Computed values

Q: What does r2SCAN+rVV10 give for orthorhombic GaAgTeSe (space group I2₁2₁2₁)?
A: The Ag 4d orbital occupancy per atom is 9.9, the normalized first moment of the occupied Ag 4d projected density of states about the VBM is -3.60 eV, the Ga 4s orbital occupancy per atom is 1.1, the normalized first moment of the occupied Ga 4s projected density of states about the VBM is -7.33 eV, the Ga 4p orbital occupancy per atom is 1.8 and the Te 5s orbital occupancy per atom is 1.7.

Q: What does r2SCAN+rVV10 give for NaTl3Np3S8 (space group R-3m)?
A: The effective hole mass parallel to the ab plane is 1.5 m₀ and the hole eff. mass (c direction) is 1.5 m₀.

Q: What does Boltzmann equation in r2SCAN+U give for triclinic Ta₂CrZn₂O₈ (space group P1̄)?
A: The relative contribution of phonon coherences to the lattice thermal conductivity at 300 K (BTE, r2SCAN+U) is 13.00 % and the mean relative phonon linewidth at 300 K (r2SCAN+U) is 2.5 %.

Task: estimate the DD-RSH-CAM result for the point defect V_As in tetragonal Zn₂YLaAs₂O₂ (space group P4mm) (Wyckoff position 1a (0, 0, 0.46)).
Answer: (1+/0) level relative to the valence band maximum 1.32 eV, donor ionization energy (1+/0) 0.46 eV, acceptor ionization energy (0/1-) 1.39 eV, (0/1-) level's depth below the conduction band minimum 0.39 eV, (1-/2-) level relative to the valence band maximum 1.59 eV and (1-/2-) level's depth below the conduction band minimum 0.20 eV

Q: What does r2SCAN+rVV10 give for C14H16CuN8O10 (space group P-1)?
A: The incompressibility is 28 GPa.

Q: What does r2SCAN give for monoclinic Ag₂PdBa₅ (space group C2/c)?
A: The DOS at the Fermi level is 0.60 per eV per atom.

Q: What does HSE06 with r2SCAN's spin-orbit shift give for the 2D heterostructure WTeS/BiTeBr?
A: The computed band gap Eg of BiTeBr is 1.41 eV and the computed band gap Eg of WTeS is 1.65 eV.

Q: What does r2SCAN give for orthorhombic PbK₂O₃ (space group Cmc2₁)?
A: The E_above_hull is 29 meV/atom, the E_coh is 3.55 eV per atom, the volumetric mass density is 4.98 g/cc and the formation energy with SOC is -1.339 eV per atom.